Simulation summary

Tl₄PbTe₃ (thallium lead telluride) (I4/mcm, no. 140) by rVV10 -> formation energy from the elements -0.32 eV per atom
Ti-Rh-Pd-Ga compound Ti₂RhPdGa₂ (P6̄m2, no. 187) by r2SCAN -> (ρλ)_max (worst transport axis) 17.5 ×10⁻¹⁶ Ω m²
pseudowollastonite-type strontium metagermanate (C2/c, no. 15) by r2SCAN+rVV10 -> net magnetic moment μ 0.00 μB per atom
SO2 (P212121) by HSE06+D3(BJ) -> calculated band gap E_g 4.32 eV